DFT results

formula	space group	method	mean interband ε2 from 800 to 2500 nm
Ba3Cu2Sn4	C2/m	r²SCAN	17
FeMnCr	I4mm	r²SCAN	28